When μ-W6Fe7 is calculated with r2SCAN, the total magnetic moment per atom is 0.00 μB per atom.

We ran r2SCAN on Mg4 N12 O1 P6 (I-43m) and found that its enthalpy of formation is -1.08 eV per atom.

We ran r2SCAN on Cr1 O1 Se1 (C2/m) (at 300 K) and found that its lattice thermal conductivity κL is 19 W m⁻¹ K⁻¹, its lattice thermal conductivity κ_pure of isotopically pure material is 20 W m⁻¹ K⁻¹, its lattice contribution to the thermal conductivity with 100 nm grains is 9.4 W m⁻¹ K⁻¹, its phononic thermal diffusivity is 8.4 mm²/s, its ρc_v is 2.24 MJ/(m³ K) and its mode-heat-capacity-weighted average anharmonic linewidth as a percentage of frequency is 1.0.

When C14H10O2 (P-1) is calculated with r2SCAN+rVV10, the ρ is 1.45 g cm⁻³.